[r2SCAN+U] orthorhombic Sr2CoRhO5 in Cmc21, #36: distance to the next valence band of its spin = 0.00 eV